## Zn₃Li (No. 194), point defect V(Zn)×, periodic cell with 24 atoms
PBEsol results
remark: doubtful
density of states within about 0.4 eV of the Fermi level: 0.256 states/eV per atom

## NbZrC₂ (No. 129), 2:2 superlattice
PBEsol results
density of states within about 0.4 eV of the Fermi level: 0.318 states/eV per atom
shear modulus (Hill average): 196.9 GPa
Young's modulus (Hill average): 476.9 GPa
Poisson's ratio (Hill average): 0.211
longitudinal speed of sound in a polycrystal: 8.573 km/s
transverse speed of sound in a polycrystal: 5.191 km/s
experiment: Zr0.5Nb0.5C (alloy, Fm-3m): Young's modulus = 451 GPa (before irradiation)